Calculated properties

AgInTe2 in Fm-3m, #225 by r2SCAN → cell volume V 419.5 Å³, number of formula units Z 4
Mn7InO12 in Im-3 by r2SCAN → cell volume V (Z = 2) 402.8 Å³, volume per atom 10.07 Å³
HfZr2Fe in P4/mmm, #123 by LDA → cell volume V 71.56 Å³, number of atoms in the cell 4, volume per atom 17.89 Å³
hcp Ca in P6_3/mmc, #194 by r2SCAN → cell volume V 86.78 Å³, number of atoms in the cell 2
SnCd3SeTe3 in Amm2, #38 by PET-MAD-S 1.6 (machine-learned potential) → cell volume V 526.8 Å³, number of formula units Z 2
Na4Sn5Bi3 in R3m by r2SCAN → cell volume V (hexagonal axes, 36 atoms) 1185 Å³
Si3GeC2O4 in C2, #5 by r2SCAN+D3(BJ) → cell volume V (20 atoms) 215.5 Å³
HfTaB4 in P6/mmm, #191 by r2SCAN+SOC → cell volume V (Z = 1) 56.72 Å³
Y2FeO4 in I4/mmm, #139 by PBEsol → cell volume V (14 atoms) 162.0 Å³, volume per atom 11.57 Å³
TaCr2C2N in Amm2, #38 by PBEsol → cell volume V 108.3 Å³, number of atoms in the cell 12
Y4CoCuS2 in Amm2, #38 by r2SCAN → cell volume V 337.1 Å³, number of formula units Z 2
Cu9Be4AuSi4B2S20 in I-4 by r2SCAN → cell volume V 1301 Å³, number of atoms in the cell 80
HgIn2Te4 in I-42m, #121 by r2SCAN+rVV10 → cell volume V 491.0 Å³, number of formula units Z 2, volume per atom 35.07 Å³
Ga2NAs in P-4m2, #115 by PBEsol → cell volume V (4 atoms) 65.52 Å³
NiSb2O6 in Cmmm, #65 by r2SCAN → cell volume V 405.3 Å³, number of atoms in the cell 36, volume per atom 11.26 Å³
SrFe2Se4 in I4/m, #87 by SevenNet-0 (machine-learned potential) → cell volume V (14 atoms) 332.0 Å³
Mg3AsCl3 in Pm-3m, #221 by r2SCAN+D3(BJ) → cell volume V (Z = 1) 144.8 Å³, volume per atom 20.69 Å³
Rb2SiF6 in Fm-3m by r2SCAN → cell volume V 589.7 Å³, number of formula units Z 4
In4Sb3As in P-43m, #215 by PBEsol → cell volume V (8 atoms) 264.3 Å³
ScTi2TaO8 in I-4m2, #119 by PET-OMat-S+D3(BJ) (machine-learned potential) → cell volume V (Z = 2) 284.8 Å³
NbW in Pm-3m, #221 by LDA → cell volume V (Z = 1) 32.44 Å³
HfZrCN in P4/mmm, #123 by LDA → cell volume V (4 atoms) 47.27 Å³
CaY3 in Pmm2 by PBEsol → cell volume V (Z = 1) 130.3 Å³
Hf2SiPTe2 in P-4m2, #115 by rVV10 → cell volume V (6 atoms) 138.2 Å³
Mo7Ni in Im-3m by r2SCAN → cell volume V (16 atoms) 241.8 Å³, volume per atom 15.11 Å³
Rb3Bi2V3O12 in C2/c, #15 by r2SCAN → cell volume V (80 atoms) 1330 Å³
MoSTe in R3m by PBE+D3(BJ) → cell volume V (hexagonal axes) 182.4 Å³, number of formula units Z 3, volume per atom 20.26 Å³
Pm6WO12 in R-3 by r2SCAN → cell volume V (hexagonal axes, 57 atoms) 845.9 Å³
SnSi7C8 in Pm, #6 by SevenNet-0 (machine-learned potential) → cell volume V 179.6 Å³, number of formula units Z 1, volume per atom 11.23 Å³
Rb4Mn3F12 in Cmmm, #65 by r2SCAN+U → cell volume V (Z = 2) 600.0 Å³, volume per atom 15.79 Å³
Ti4PdPt3Ge4 in P-43m, #215 by LDA → cell volume V 203.3 Å³, number of formula units Z 1
Mg2CuF8 in C2/m, #12 by SevenNet-0 (machine-learned potential) → cell volume V (22 atoms) 249.8 Å³, volume per atom 11.35 Å³